Calculated properties

Formula & Theory & Remark & Result \\
\hline
cubic Y$_2$O$_3$(110) covered by tetragonal ZrS(001) & r2SCAN+rVV10 & this method failed a lab check: work of separation & work of separation 0.77 J/m² \\
LaCrO3(110) (Pnma) with a Te2O5(001) (P2_1) overlayer & r2SCAN+rVV10 & - & work of separation 2.05 J/m²; shortest distance across 1.94 Å \\
β-Zr$_2$N$_2$S(0001) covered by monoclinic Lu$_2$SiO$_5$(20$\bar{1}$) & r2SCAN+rVV10 & - & work of separation 1.65 J/m²; shortest distance across 1.83 Å; interface dipole -0.38 eV \\
orthorhombic ZrPtGe(101) covered by orthorhombic ScSi(001) & r2SCAN+rVV10 & - & work of separation 3.71 J/m²; shortest distance across 2.46 Å; contact potential -0.17 eV \\